{"formula": "Tl2HfSe3", "sg": "P2_1/m, #11", "case": "substitutional As impurity at the Se site (As_Se), Wyckoff 2e, x = 0.69, y = 0.25, z = 0.01", "xc": "HSE06", "transition level above valence band (0/-1) [eV]": 0.00, "transition level below conduction band (0/-1) [eV]": 1.02}
{"formula": "CdGa4As4Se", "sg": "R3m, #160", "case": "Ga on the Cd site (Ga_Cd)", "xc": "HSE06", "transition level above valence band (+1/0) [eV]": 1.11, "transition level below conduction band (+1/0) [eV]": 0.00}
{"formula": "AcNiC2", "sg": "Amm2, #38", "xc": "r2SCAN", "calculated band gap [eV]": 0.00}
{"formula": "anti-Ruddlesden–Popper Ba4As2O", "xc": "r2SCAN", "volume [Å³/atom]": 33.0}
{"formula": "MgTiN2", "sg": "I-42d", "xc": "MS1", "remark": "doubtful", "hole mass (harmonic mean over directions) [m_e]": 2.200}
{"formula": "SrLa2O4", "sg": "R-3m, #166", "xc": "r²SCAN+U", "shear modulus [GPa]": 41, "Young's modulus [GPa]": 109}
{"formula": "WRe2", "sg": "P6_3/mmc, #194", "xc": "optB86b-vdW", "formation energy [eV/atom]": 0.17}
{"formula": "K2Zn3Cl8", "sg": "C2/m, #12", "xc": "r²SCAN+rVV10", "electron effective mass [m_e]": 0.48}
{"formula": "La2Ga3Si", "sg": "Pmm2, #25", "xc": "r2SCAN", "plasma frequency [eV]": 3.52, "rms Fermi velocity [×10⁵ m/s]": 5.40, "resistivity times mean free path [×10⁻¹⁶ Ω m²]": 22.3, "lowest plasma frequency [eV]": 3.13, "highest plasma frequency [eV]": 3.88, "resistivity times mean free path along best axis [×10⁻¹⁶ Ω m²]": 18.5}
{"formula": "ScSi2", "sg": "P21/m", "case": "on the lattice of TiSi2", "xc": "PBEsol", "density of states within about 0.2 eV of the Fermi level [states/eV per atom]": 0.349}
{"formula": "CdS", "sg": "R3m, #160", "lab value": "CdS (P63mc): electronic permittivity = 5.23, size of the birefringence = 0.018 (single crystal, at 650 nm); CdS (greenockite, P63mc): refractive index = 2.506 (at 589 nm)", "xc": "r²SCAN and r²SCAN+rVV10", "electronic permittivity": 5.42, "ionic permittivity": 3.35, "refractive index": 2.33, "birefringence": 0.010, "reflectance below the gap": 0.159, "electronic polarisability [Å³ per formula unit]": 7.12}
{"formula": "danburite (CaSi2B2O8)", "case": "for T = 600 K", "xc": "r2SCAN", "lattice thermal conductivity within one 100 nm grain (a) [W/(m K)]": 3.1, "lattice thermal conductivity within one 100 nm grain (b) [W/(m K)]": 3.5, "lattice thermal conductivity within one 100 nm grain (c) [W/(m K)]": 3.2}
{"formula": "Ru3Al2Si3", "sg": "P-1, #2", "case": "Si vacancy (V_Si), site multiplicity 2, Wyckoff letter i, coordinates 0.27, 0.03, 0.52", "xc": "r²SCAN with HSE06 band edges", "transition level above valence band (0/-1) [eV]": 0.00, "transition level below conduction band (0/-1) [eV]": 0.60, "transition level above valence band (-1/-2) [eV]": 0.01, "transition level below conduction band (-1/-2) [eV]": 0.59, "transition level above valence band (-2/-3) [eV]": 0.02, "transition level below conduction band (-2/-3) [eV]": 0.58}
{"formula": "In2Al3N5", "sg": "R3m", "case": "at 10 GPa", "xc": "PBEsol", "lowest optical phonon at the zone centre (negative if imaginary) [cm⁻¹]": 56.27}
{"formula": "Ba3CuTa2O9", "sg": "C2/m, #12", "xc": "r2SCAN", "magnetic moment [μB/atom]": 0.00}
{"formula": "NaLi3Np2S6", "sg": "C2/m", "xc": "HSE06", "calculated band gap [eV]": 2.10}